Calculated properties

r2SCAN+rVV10 run on strontium hexaferrite in P63/mmc, no. 194 finished: Fe spin moment = 3.82 Bohr magnetons, O spin moment = 0.42 Bohr magnetons